Crystal & Symmetry & System & experiment & Method & Remark & Result \\
\hline
InAlPSb & Cc & (010) surface, 12.7 Å film & - & HSE06 & - & mean nearest-neighbor separation 2.487 Å; z$_{max}$ − z$_{min}$ of the slab's atomic positions 11.52 Å; shortest nearest-neighbor distance 2.337 Å \\
Ca$_{2}$Pt$_{2}$In$_{3}$Sn & Cm, monoclinic & - & - & r2SCAN & - & stiffness matrix element C$_{46}$ 0.1 GPa \\
Ni$_{2}$CuIn & P4/mmm, tetragonal & - & - & PBEsol & doubtful & Fermi-surface average of v$_{F}$ 4.040 10⁵ m/s \\
ordered GaSb$_{0.75}$As$_{0.25}$ & P$\bar{4}$3m, cubic & hole-type charge carriers & - & HSE06+SOC & - & peak thermoelectric power factor per relaxation time at room temperature 4.3 ×10¹⁰ W/(m K² s); peak thermoelectric power factor per relaxation time at 600 K 14 ×10¹⁰ W/(m K² s); peak thermoelectric power factor per relaxation time at 900 K 31 ×10¹⁰ W/(m K² s) \\
CsRe$_{3}$S$_{4}$Br$_{2}$ & P2$_{1}$/c, monoclinic & - & - & r²SCAN+rVV10 shifted to the HSE06 gap & - & refractive index at 589 nm for light polarized along b 2.75; principal index of refraction at λ = 589 nm with vibration direction 36° from c 2.79; index of refraction at 12° to the a-axis for a wavelength of 589 nm 2.94 \\
ordered Cd$_{0.75}$Zn$_{0.25}$Se$_{0.75}$Te$_{0.25}$ & Pm, monoclinic & - & - & PET-MAD-S 1.6 (machine-learned potential) & - & lowest zone-center optical phonon frequency (negative if imaginary) 35.92 cm-1 \\
Zr$_{2}$RuZn$_{3}$ & R$\bar{3}$m, rhombohedral & - & - & r²SCAN+SOC & - & density of states N(E) averaged over approximately E$_{F}$ ± 0.4 eV 0.831 states/eV per atom \\
MnTe & Cmc2$_{1}$, orthorhombic & +2.4% [100] uniaxial strain, lateral dimensions fixed & unstrained MnTe (NiAs type, P63/mmc): ordered moment = 5 μB (for Mn) & LDA & - & largest atomic spin magnetic moment 4.510 Bohr magnetons \\
Ta$_{3}$Mo$_{7}$ & C2/m, monoclinic & - & - & r2SCAN & - & plasma frequency 6.79 eV; root-mean-square Fermi velocity 7.92 ×10⁵ m/s; ρ$_{0}$ × λ 8.95 ×10⁻¹⁶ Ω m²; minimum unscreened plasma frequency 6.57 eV; ħω_p (max) 7.01 eV; ρ$_{0λ}$ along the best axis 8.48 ×10⁻¹⁶ Ω m² \\
Mo$_{0.25}$W$_{0.75}$S$_{2}$/WTeS vdW heterojunction & - & - & - & r²SCAN+rVV10 & - & interface binding energy 17.99 meV/Å²; interlayer separation 3.386 Å; interface dipole Δ -0.033 eV \\
rhombohedral Ba$_{3}$W$_{2}$O$_{9}$(01$\bar{1}$2)/TiO$_{2}$(101) (I4$_{1}$/amd) heterojunction & - & - & - & r²SCAN+rVV10 with HSE06 band edges & - & hole barrier from Ba$_{3}$W$_{2}$O$_{9}$ into TiO$_{2}$ 0.37 eV; electron barrier from TiO$_{2}$ into Ba$_{3}$W$_{2}$O$_{9}$ 1.70 eV \\
Na2CaHfTe4 & P2/m & -1.6% biaxial strain in the (001) plane & - & HSE06 & - & lowest zone-center optical phonon frequency (negative if imaginary) 49.19 cm-1 \\
cubic LaH$_{2}$(110)/cubic MgAl$_{2}$O$_{4}$(100), lattice match 2 & - & - & - & r²SCAN+rVV10 & - & closest atomic contact across the interface 1.83 Å \\
TiPt$_{5}$P & P4/mmm, tetragonal & - & - & PET-OMat-S (machine-learned potential) & - & formation energy -0.70 eV per atom \\
La$_{3}$Au$_{2}$Ge$_{2}$ & C2/m, monoclinic & - & - & r2SCAN & - & elastic shear modulus 25.0 GPa; Young's modulus 67.0 GPa; Poisson's ratio (μ) 0.34; crystal density 8.58 g/cm³; bulk modulus of elasticity 67.0 GPa; A$_{U}$ 0.82 \\
WCrNiIr & Pmmm & - & - & r2SCAN & - & N(E$_{F}$) 0.45 per eV per atom \\
MgGa2As2Te2S2 & P-3m1 & - & - & r²SCAN+rVV10 & - & magnetic moment 0.00 Bohr magnetons per atom \\
C$_{7}$H$_{11}$NO$_{3}$S & Cc, monoclinic & - & - & r²SCAN+SOC & - & valence-band spin-splitting energy 0.00 meV; conduction-band spin splitting 0.00 meV \\
non-crystalline silicon boron oxide (B/(Si+B) = 0.13) & - & - & - & r²SCAN+rVV10 & a learned potential made the glass; the cells have voids & average Born effective charge of B 2.18 e; average Born effective charge of O -1.59 e; average Born effective charge of Si 3.21 e \\
Sm2O2Se & P-3m1 & - & - & r2SCAN & - & 5d orbital population per Sm atom (occupied states) 1.4; occupied Sm 5d band centre relative to the VBM -3.20 eV; 2p orbital population per O atom (occupied states) 4.9; occupied O 2p band centre relative to the VBM -3.06 eV; 4p orbital population per Se atom (occupied states) 4.7; occupied Se 4p band centre relative to the VBM -1.62 eV \\
Ir$_{2}$NiAgAl$_{4}$ & Cmmm, orthorhombic & - & - & r2SCAN & - & density of states N(E) averaged over approximately E$_{F}$ ± 0.2 eV 0.296 states/eV per atom \\
A15 V$_{3}$Pt & - & - & - & r2SCAN & - & compression modulus 236 GPa \\
MgZnSn2As4 & I-4 & - & - & HSE06 & - & electron effective mass m* 0.06 m0 \\
Zr$_{2}$RhIr & Pm, monoclinic & - & - & r2SCAN & - & compression modulus 173 GPa \\
Gd$_{6}$C$_{3}$Cl$_{5}$ & C2/m, monoclinic & - & - & r2SCAN & - & absorption cross section per unit volume of a small sphere in water from 400 to 700 nm 11 μm²/μm³; absorption cross section per unit volume of a small sphere in water from 700 to 1350 nm 6.4 μm²/μm³ \\
MgO & - & F-vacancy pair (F$_\text{O}$–V$_\text{O}$) & - & HSE06 & shallow levels aren't counted & highest stable charge state q$_{max}$ 3 e; most negative stable charge state 1 e \\
WNi$_{2}$Rh & Pnma, orthorhombic & - & - & r2SCAN & - & V/N 12.5 Å³/atom \\
CsRb4SnP3 & P21/c & - & - & r²SCAN+rVV10 & - & magnetic moment 0.00 Bohr magnetons per atom \\
Fe2NbSn & Fm-3m & - & - & r2SCAN & - & electronic density of states N(E$_{F}$) with SO coupling 0.40 per eV per atom \\
KFe2As2 & I4/mmm & - & - & r2SCAN & - & 3p orbital population per K atom (occupied states) 6.0; occupied K 3p band centre relative to the VBM -14.61 eV; 3d orbital population per Fe atom (occupied states) 6.6; occupied Fe 3d band centre relative to the VBM -3.09 eV; 4s orbital population per As atom (occupied states) 1.7; occupied As 4s band centre relative to the VBM -10.98 eV \\
non-crystalline SiO (atomic ratio Si:O = 33.3:66.7) & - & Mo replacing Si (Mo$_\text{Si}$), averaged over sites, E$_{F}$ = E$_{VBM}$, chemical potentials from bcc Mo and elemental Si & - & r2SCAN & the same calculation in HSE06 failed its lab check; a learned potential made the glass & E$_{form}$ for charge state +2 1.60 eV; E$_{form}$ for charge state +1 2.34 eV; E$_{form}$ for charge state 0 4.95 eV; E$_{form}$ for charge state -1 9.92 eV \\
Ruddlesden–Popper Ba$_{3}$Hf$_{2}$S$_{7}$ & I4/mmm, tetragonal & applied [110]–[001] shear of +3.6% & - & MS1 & - & harmonic average of the effective mass of holes over crystal directions 0.833 m0 \\